- Sc3Al2InN6 (C2/m): DFT-LDA conventional cell volume 246.7 Å³, number of atoms in the cell 24
- KAgSe (P4/nmm): MACE-MPA-0+D3(BJ) (machine-learned potential) cell volume 150.0 Å³, number of atoms in the cell 6
- Cs2Mo3Re3Sb3Se3 (P-6): r2SCAN+rVV10 unit-cell volume 380.7 Å³, number of formula units Z 1, volume per atom 27.19 Å³
- Hf2SnTe3H6 (Cm): TM cell volume (24 atoms) 343.4 Å³
- TaN (P63mc): CHGNet 0.3.0 (machine-learned potential) (remark: doubtful: it relaxed to a cell whose proportions differ from the given one's by over 8%) conventional cell volume 53.05 Å³, number of atoms in the cell 4
- NaTaN2 (R-3m): r2SCAN meta-GGA unit cell volume (hexagonal axes, 12 atoms) 142.7 Å³
- cubic CsHgCl3: HSE06+D3 unit cell volume 146.3 Å³, number of atoms in the cell 5
- Cd3SeS2I4 (Pm): HSE06 hybrid DFT unit cell volume (10 atoms) 433.1 Å³, volume per atom 43.31 Å³
- CoAg (P-6m2): MACE-MPA-0 (machine-learned potential) unit-cell volume 29.46 Å³, number of atoms in the cell 2, volume per atom 14.73 Å³
- Ta2NiSe6 (P-3m1): r2SCAN+rVV10 volume of the conventional unit cell (Z = 1) 190.2 Å³
- Ra2ThSbO6 (R-3): r2SCAN meta-GGA unit-cell volume (hexagonal axes) 1045 Å³, number of atoms in the cell 60, volume per atom 17.41 Å³
- Mn3Ta2Se8 (Pbam): r2SCAN meta-GGA cell volume V (26 atoms) 605.0 Å³
- C32H20CrF10O4P2 (P-1): r2SCAN+rVV10 cell volume V (Z = 1) 755.5 Å³
- GeSi4C5 (R3m): PET-MAD-S 1.6 (machine-learned potential) unit cell volume (hexagonal axes, 30 atoms) 319.9 Å³, volume per atom 10.66 Å³
- rubidium orthovanadate (Rb3VO4) (P-43m): LAK unit cell volume (Z = 1) 182.4 Å³, volume per atom 22.80 Å³
- Tl3P11 (Pbcn): r2SCAN meta-GGA unit cell volume 1537 Å³, number of atoms in the cell 56